Calculated properties

RbCrSn₂Cl₈ (space group P1̄) by r2SCAN+U+rVV10 → conventional cell volume (12 atoms) 332.9 Å³
LaCo3Si2 (space group P6/mmm) by GGA-PBEsol → unit cell volume (6 atoms) 83.85 Å³
FePt2Hg (space group P4/mmm) by PET-OMat-S (machine-learned potential) → conventional cell volume (4 atoms) 64.68 Å³
GaAl₂Sb₃ (space group Cc) by HSE → unit cell volume (24 atoms) 701.1 Å³
C₄H₈N₁₀O₈ (space group P1̄) by DFT-LDA → unit cell volume 261.6 Å³, number of formula units Z 1, volume per atom 8.721 Å³
Cs₂KVI₆ (space group Fm3̄m) by MACE-MPA-0 (machine-learned potential) → unit cell volume 1911 Å³, number of atoms in the cell 40
SrCo₂Sb₂ (space group I4/mmm) by PET-OMat-S (machine-learned potential) → volume of the conventional unit cell (10 atoms) 214.3 Å³
Ga₃PAs₂ (space group Immm) by r²SCAN → volume of the conventional unit cell (12 atoms) 218.3 Å³
PtCoCu₆ (space group P4/mmm) by EAM (force field) → unit cell volume 93.24 Å³, number of atoms in the cell 8
ordered Mg₀.₅Cd₀.₅O (space group Pmmn) by MACE-MPA-0 (machine-learned potential) → conventional cell volume 93.54 Å³, number of atoms in the cell 8
Ni2Si3 (space group P-4c2) by r²SCAN → unit-cell volume 251.0 Å³, number of formula units Z 4
HfSb₂ (space group I4/mmm) by LAK → unit cell volume (6 atoms) 141.1 Å³, volume per atom 23.51 Å³
RhIn2 (space group I4/mcm) by r2SCAN+rVV10 → unit cell volume (Z = 4) 236.8 Å³
Mg₂ZnF₆ (space group P4₂/mnm) by r²SCAN → unit-cell volume (18 atoms) 199.4 Å³
Fe₃Si₂Te₆ (space group P3̄1c) by r²SCAN → volume of the conventional unit cell 579.0 Å³, number of formula units Z 2, volume per atom 26.32 Å³
Ni3BeSi2 (space group P-3m1) by r²SCAN → unit cell volume 61.02 Å³, number of formula units Z 1
LiFeAs₂O₇ (space group C2) by r2SCAN+U → cell volume 257.0 Å³, number of atoms in the cell 22
LaBi₂Sc₃O₉ (space group Cm) by SevenNet-0+D3(BJ) (machine-learned potential) → unit cell volume 404.0 Å³, number of atoms in the cell 30
Fe3CoNi3 (space group Imm2) by MACE-MPA-0 (machine-learned potential) → cell volume 160.0 Å³, number of atoms in the cell 14
ordered Si₀.₅Sn₀.₂₅Ge₀.₂₅ (space group P4̄m2) by GGA-PBEsol → cell volume V 96.03 Å³, number of atoms in the cell 4
hexagonal La2O3 (space group P-3m1) by optB88-vdW → cell volume V 83.09 Å³, number of atoms in the cell 5
Ni₂WO₆ (space group P1̄) by r2SCAN+U → volume of the unit cell (Z = 4) 385.6 Å³
Ta₃Nb₄Co₆ (space group R3̄m) by GGA-PBEsol → volume of the conventional unit cell (hexagonal axes, 39 atoms) 538.1 Å³, volume per atom 13.80 Å³
Co13Cu2 (space group P-1) by r²SCAN → unit cell volume (Z = 1) 166.1 Å³
Cu₂Ag₂SnSb (space group P4mm) by r2SCAN+rVV10 → unit cell volume (6 atoms) 107.5 Å³
YTiTaO₆ (space group P3̄1c) by vdW-DF-cx → unit cell volume 222.3 Å³, number of atoms in the cell 18
Ce₃Pd₃Bi₄ (space group I4̄3d) by B3LYP → unit-cell volume (40 atoms) 1104 Å³
Li₃GdAt₆ (space group C2) by r2SCAN+rVV10 → volume of the conventional unit cell 718.8 Å³, number of atoms in the cell 20
KAg2SbS4 (space group I-42m) by vdW-DF3-opt2 → unit cell volume 397.0 Å³, number of atoms in the cell 16
ordered Ge₀.₃₇₅Sn₀.₅Si₀.₁₂₅ (space group I4̄2m) by r²SCAN → unit-cell volume 453.5 Å³, number of atoms in the cell 16, volume per atom 28.35 Å³
NH4CuSO3 (space group R-3) by r2SCAN+U → unit cell volume (hexagonal axes, Z = 6) 589.8 Å³
KNb₃O₇ (space group Pmmm) by GGA-PBEsol → unit cell volume (11 atoms) 132.9 Å³